First-principles data

Formula, Space group, Method, Result
C10H12N4O5S, P1, rVV10, unit cell volume 297.6 Å³; number of atoms in the cell 32; volume per atom 9.300 Å³
Ca6S3SeTe2, C2, LDA, unit cell volume (24 atoms) 597.3 Å³